First-principles data

compound	space group	system	functional	remark	result
BaCuO2	P4/mmm	-	BLYP	without LO-TO splitting	top zone-centre optical mode 366 1/cm
ordered Cu3Si0.5Ge0.5	P21/m	superlattice with 2/2 periodicity	DFT (PBEsol)	-	ΔEf -0.07 eV/atom